[AM05] NaCl-type barium monoxide, [001], [110] shear strain component = +4.5% (remark: doubtful): CBM effective mass = 0.48 m_e [lab value: unstrained BaO (phase not stated): electron mass 0.59 m_e (600 K, Hall mobility)]
[DFT-r2SCAN] CrRa2N3 (space group P-1): CBM effective mass = 1.20 m_e
[DFT-HSE06] Mg2As2S4BrCl (space group Cm) (remark: doubtful): CBM effective mass = 0.41 m_e
[r2SCAN+rVV10] Sn2SeS (space group Pmn21): CBM effective mass = 0.25 m_e
[r2SCAN+U+rVV10] MnN2H6I2 (space group C2/m): CBM effective mass = 1.60 m_e
[DFT-r2SCAN] LiCm(CN2)2 (space group P21/m): CBM effective mass = 7.60 m_e
[DFT-r2SCAN] NbBa2N3 (space group Cmce): CBM effective mass = 0.86 m_e
[DFT-PBEsol] HgMg3S3Se (space group R3m): CBM effective mass = 0.16 m_e
[DFT-r2SCAN] Zn7O12As2 (space group Imma): CBM effective mass = 0.28 m_e
[DFT-r2SCAN] Zn2LiK3F8 (space group P-3m1): CBM effective mass = 0.68 m_e
[DFT-r2SCAN] Cd2MgCl6 (space group C2/m), cell parameters taken from MgZn2Cl6: CBM effective mass = 0.42 m_e
[LAK] Ta2ScLuO8 (space group P2), +1.5% biaxial strain in (100), no Poisson relaxation (remark: doubtful): CBM effective mass = 2.24 m_e
[DFT-r2SCAN] SnPb4STe4 (space group R-3m) (remark: doubtful): CBM effective mass = 0.15 m_e
[DFT-r2SCAN] SrO2 (space group P42/mnm): CBM effective mass = 0.86 m_e
[r2SCAN+rVV10] HoCeCs2Se4 (space group P-3m1): CBM effective mass = 0.77 m_e
[r2SCAN+rVV10] PbNaKS2 (space group C2/m): CBM effective mass = 0.50 m_e
[DFT-HSE06] KLiPdF6 (space group P312) (remark: doubtful): CBM effective mass = 8.88 m_e
[r2SCAN+rVV10] C8H8Br2N4O2Re (space group C2/c): CBM effective mass = 11.00 m_e
[DFT-r2SCAN] KF4 (space group P4/mbm): CBM effective mass = 1.80 m_e
[DFT-r2SCAN] MgBaCs2I2Br4 (space group I4/mmm): CBM effective mass = 0.32 m_e
[r2SCAN+rVV10] Na4Ho3TmSe8 (space group R-3m): CBM effective mass = 0.52 m_e
[r2SCAN+rVV10] HgInAlSe4 (space group I-4): CBM effective mass = 0.16 m_e
[DFT-PBEsol] ZrTi3O8 (space group Pm), +1.2% uniaxial strain along [010] (remark: doubtful): CBM effective mass = 3.60 m_e
[r2SCAN+rVV10] C6H15N3O10P2 (space group P21): CBM effective mass = 15.00 m_e